Calculated properties

zinc-blende indium phosphide (F-43m), temperature: 300, bands: hse06, carriers: electrons, doping: 19 by AMSET (r²SCAN's bands fitted to HSE06's, with spin-orbit coupling) → μe (AMSET, 300 K) 2613 cm²/Vs, electron mobility μe at room temperature along the second-highest-mobility axis (AMSET) 2613 cm²/Vs, fraction of electron scattering due to polar phonons in the pure crystal at room temperature 96 %, electron POP scattering rate at room temperature (undoped crystal) 6.9 per ps, AMSET-calculated mobility at room temperature for an electron concentration of 10¹⁹ cm⁻³ 970 cm²/Vs, AMSET n-type conductivity at room temperature for n = 10¹⁹ cm⁻³ 1555 S/cm [experimental value: electron mobility 4600 cm²/(V s) (sphalerite, 298 K)]
MgGa2Te4 (I-4), temperature: 300, carriers: electrons, doping: 19 by AMSET in r²SCAN with spin-orbit coupling → μe (AMSET, 300 K) 92 cm²/Vs, AMSET-predicted Seebeck coefficient α at room temperature for 10¹⁹ cm⁻³ electron doping -255 uV/K, AMSET power factor at room temperature and optimal electron doping 17.7 μW/(cm K²)
Cd2SiO4 (cadmium orthosilicate) (I-42m), temperature: 300, carriers: electrons, doping: 19 by AMSET in r²SCAN → μe (AMSET, 300 K) 39 cm²/Vs, AMSET-predicted Seebeck coefficient α at room temperature for 10¹⁹ cm⁻³ electron doping -161 uV/K, AMSET power factor at room temperature and optimal electron doping 3.0 μW/(cm K²)